When plumboselite (Pb3O2(SeO3)) (Cmc21) is calculated with r2SCAN (remark: signs depend on the cell's orientation), the second-harmonic coefficient (d33) is 9.11 pm/V, the second-harmonic coefficient (d31) is 3.59 pm/V and the second-harmonic coefficient (d32) is 2.42 pm/V. When AlGaZn₄ (Pmmm) is calculated with r2SCAN, the states at the Fermi level per eV per atom of its element (Zn 3d) is 0.011, the states at the Fermi level per eV per atom of its element (Ga 4s) is 0.074, the states at the Fermi level per eV per atom of its element (Ga 4p) is 0.33 and the states at the Fermi level per eV per atom of its element (Al 3p) is 0.32. When Al on Sc's site in cubic Sc2O3 (Ia-3) (site 8a at 0 0 0) is calculated with r2SCAN with HSE06 band edges, the unpaired electrons (charge +1) is 1 and the unpaired electrons (charge 0) is 0.00. When Nd₂Rb₃Te₆Tm (C2/m) is calculated with r2SCAN+rVV10, the electron density of states mass is 1.4 m_e, the effective density of conduction states at 300 K is 4e+19 per cm³, the distance to the next conduction band is 0.17 eV, the hole mass is 0.54 m_e, the hole density of states mass is 1.0 m_e and the effective density of valence states at 300 K is 2.6e+19 per cm³.